Calculated properties

Within DFT (PBEsol), monoclinic Nb2BiS6 (space group C2/m) (biaxially strained by -1.5% in the (001) plane, cell otherwise fixed) is found to have a density of states within about 0.2 eV of the Fermi level of 0.257 states/eV per atom, an energy relative to the unstrained cell of 5.504 meV/atom and a mean in-plane stress, positive in tension of -2.357 GPa.
orthorhombic RuZr2N (space group Immm) (with the lattice vectors of TiZr2N) was studied in DFT-LDA, where its density of states within about 0.2 eV of the Fermi level equals 1.003 states/eV per atom and its mean Fermi velocity equals 2.351 10⁵ m/s.
monoclinic Y2Mo2Ge2C (space group C2/m) was studied in DFT (r2SCAN), where its mean Bader charge (Y) equals 1.72 e, its mean Bader charge (Mo) equals 0.31 e, its mean Bader charge (Ge) equals -1.15 e and its mean Bader charge (C) equals -1.76 e.
tetragonal K2Li(NH2)3 (space group P42/m) was studied in DFT (r2SCAN), where its rms displacement along one axis at 0 K (K) equals 0.067 Å, its rms displacement along one axis at 0 K (Li) equals 0.091 Å, its rms displacement along one axis at 0 K (N) equals 0.082 Å and its rms displacement along one axis at 0 K (H) equals 0.174 Å.
monoclinic Sr2TaVO6 (space group P21/c) was studied in r2SCAN+U, where its sizes of spin moments (with spin-orbit coupling, V) equals 1.47 μB.
triclinic NaNb2WO8 (space group P-1) was studied in hybrid DFT (HSE06), where its sizes of the largest moments within atomic spheres (W) equals 0.35 μB.
trigonal CaAl2Ge2O8 (space group P-3) was studied in r2SCAN + spin-orbit coupling, where its valence spin splitting equals 0.00 meV, its valence spin splitting coefficient α equals 0.00 eV Å, its conduction spin splitting equals 0.00 meV and its conduction spin splitting coefficient α equals 0.00 eV Å.
Within HSE06 + spin-orbit coupling, orthorhombic LiCaSb (space group Pnma) is found to have a undoped carriers of each sign (600 K) of 1.3e+15 per cm³ and a undoped carriers of each sign (900 K) of 8.3e+16 per cm³.
Within r2SCAN+rVV10, monolayer WS2 on Ni(111) is found to have a unrelaxed work of separation of 1.189 J/m², a spacing of 2.145 Å, a work function of the contact of 5.035 eV and a change of vacuum level on adding the sheet of -0.411 eV.
Within hybrid DFT (HSE06), a statistically disordered mixed crystal of Sn0.738Hf0.262O2 (space group P42/mnm) is found to have a computed band gap of 3.61 eV.
the TiSi2 (010) (Cmcm)/Cs2S (100) interface was studied in r2SCAN+rVV10, where its shortest distance across equals 3.78 Å and its interface dipole equals 1.76 eV.
Within hybrid DFT (HSE06), CaMnFeP2 (space group I-4m2) is found to have a computed band gap of 0.00 eV.